At the r2SCAN+U level, K₂Cu₂TeO₆ in C2/m, no. 12 shows a net magnetic moment μ of 0.00 μB per atom.
According to r2SCAN meta-GGA, MgIrCuZn in Pmmm, no. 47 has a dNN(Ir–Zn) of 2.64 Å and a dNN(Mg–Cu) of 2.64 Å.
At the r2SCAN with HSE06 band edges level, V on Mg's site in Mg3SeS2 in Immm (site 4i at 0 0 0.33) shows a number of unpaired spins in charge state +2 of 1, a number of unpaired spins in charge state +1 of 2 and a number of unpaired spins in charge state 0 of 3.
According to r2SCAN meta-GGA, PdPtZn₆ in P4/mmm, no. 123 has a L* of 83, a color coordinate a* of 7, a colour coordinate b* of 7 and a CIE 1976 a,b chroma of 10.